Calculated properties

TaMnRhGa in F-43m by r2SCAN shifted to the HSE06 gap => direct absorption coefficient at 589 nm 14 per μm, limiting efficiency of a 0.5-micrometre-thick solar cell based on the direct absorption spectrum 18.3 %